Crystal  Space group  Case  Functional  Remark  Result
Ba2CaAl2P4  C2/m  interstitial H  r²SCAN+rVV10 with HSE06 band edges  -  E(+/-) - E_VBM 0.84 eV; E_CBM - E(+/-) 0.17 eV
hexagonal Bi2Si3O9  No. 176  P(Si)  DFT-HSE06  -  E(+/0) - E_VBM 4.42 eV; donor ionization energy (+/0) 0.67 eV; acceptor ionization energy (0/-) 4.61 eV; E_CBM - E(0/-) 0.48 eV
monoclinic barium calcium telluride BaCa5Te6  No. 12  Te(i)  DFT-HSE06  -  E(+/0) - E_VBM 0.11 eV; donor ionization energy (+/0) 2.15 eV
orthorhombic lanthanum copper gallium selenide La2CuGaSe5  No. 36  V(Se), at (0, 0.31, 0.34), Wyckoff 4a  DFT-HSE06  -  E(2+/0) - E_VBM 0.92 eV; E_CBM - E(2+/0) 0.48 eV
fergusonite LuNbO4  C2/c  Ce on Lu's site  r²SCAN with HSE06 band edges  further charges may be stable  E(+/0) - E_VBM 3.20 eV; donor ionization energy (+/0) 2.02 eV
monoclinic ordered ZnSiSb0.5As1.5  No. 5  Li(Zn)  r²SCAN with HSE06 band edges  -  acceptor ionization energy (0/-) 0.02 eV; E_CBM - E(0/-) 1.36 eV
cubic Y2O3  No. 206  N(O)–F(O)  PBE0  F_O–N_O(+5) may not be converged  E(5+/3+) - E_VBM 1.34 eV
orthorhombic SiSeS  No. 65  N(S)  r²SCAN+rVV10 with HSE06 band edges  further charges may be stable  acceptor ionization energy (0/-) 1.28 eV; E_CBM - E(0/-) 1.76 eV
BiSbTe3  P2/m  Te on Sb's site  DFT-HSE06  further charges may be stable  E(+/-) - E_VBM 0.39 eV; E_CBM - E(+/-) 0.25 eV
B-Ta2O5  C2/c  interstitial Au  r²SCAN with HSE06 band edges  further charges may be stable  E(4+/3+) - E_VBM 1.25 eV; E_CBM - E(4+/3+) 3.44 eV; E(3+/+) - E_VBM 1.75 eV; E_CBM - E(3+/+) 2.94 eV
Hf3ZrO8  P-1  Al on Hf's site, site 2i at 0.22 0.21 0.98  DFT-HSE06  -  E(+/-) - E_VBM 1.00 eV; E_CBM - E(+/-) 4.51 eV
orthorhombic BiPS4  No. 73  Bi(i)  r²SCAN+rVV10 with HSE06 band edges  further charges may be stable; From another starting structure this defect rearranged the whole cell, so a lower form exists, its energies are upper limits, and its levels may be wrong  E(3+/+) - E_VBM 1.66 eV; E_CBM - E(3+/+) 0.63 eV
half-Heusler TiCoSb  No. 216  C(Sb)  r²SCAN with HSE06 band edges  -  E(3+/+) - E_VBM 0.37 eV; E_CBM - E(3+/+) 1.04 eV; E(+/0) - E_VBM 0.47 eV; donor ionization energy (+/0) 0.94 eV; acceptor ionization energy (0/-) 0.48 eV; E_CBM - E(0/-) 0.92 eV
Si2N2O  Cmc21  F on O's site next to N on O's site  DFT-HSE06  F_O–N_O(-2) has rearranged away from the named sites  E(0/2-) - E_VBM 4.43 eV; E_CBM - E(0/2-) 2.18 eV
LiNbO3-type MgTiO3  No. 161  Cl(O)  DFT-HSE06  further charges may be stable  E(+/0) - E_VBM 4.25 eV; donor ionization energy (+/0) 0.86 eV
olivine-type Mg2SiSe4  -  P(Si)  r²SCAN with HSE06 band edges  further charges may be stable  E(+/-) - E_VBM 1.79 eV; E_CBM - E(+/-) 1.27 eV; E(-/3-) - E_VBM 2.75 eV; E_CBM - E(-/3-) 0.32 eV
bixbyite In2O3  -  Si(In)–C(O)  PBE0  C_O–Si_In(+4) has rearranged away from the named sites; C_O–Si_In(+3) has rearranged away from the named sites  E(4+/3+) - E_VBM 2.39 eV
monoclinic Bi6ZnO7(PO4)2  No. 5  Bi(Zn)  r²SCAN with HSE06 band edges  further charges may be stable  E(3+/+) - E_VBM 1.05 eV; E_CBM - E(3+/+) 3.01 eV
4H-SiC  -  S(C)–B(Si)  DFT-r2SCAN  -  E(+/0) - E_VBM 2.56 eV
hexagonal La3CuSiS7  No. 173  Cu(Si)  r²SCAN with HSE06 band edges  -  E(2-/3-) - E_VBM 1.67 eV; E_CBM - E(2-/3-) 1.00 eV
monoclinic Y4GeTe4  No. 12  F(Te), Wyck. 4i, x/a = 0.4, y/b = 0, z/c = 0.6  DFT-HSE06  -  E(+/0) - E_VBM 0.17 eV; donor ionization energy (+/0) 0.00 eV
tetragonal AgIn2AsS2  No. 119  S(As)  DFT-HSE06  -  E(+/0) - E_VBM 0.80 eV; donor ionization energy (+/0) 0.00 eV
cubic potassium yttrium fluoride KY3F10  No. 225  Mg(Y)  r²SCAN with HSE06 band edges  -  acceptor ionization energy (0/-) 3.14 eV; E_CBM - E(0/-) 6.02 eV
ZnInGaO4  R3m  Sn on In's site  DD-RSH-CAM  further charges may be stable  E(+/0) - E_VBM 4.44 eV; donor ionization energy (+/0) 0.03 eV